Simulation summary

the RPA on a second structure type (on r2SCAN's orbitals) predicts that YPtSb in F-43m has a relative energy of the ZrBeSi-type phase in the random-phase approximation of 147 meV per atom.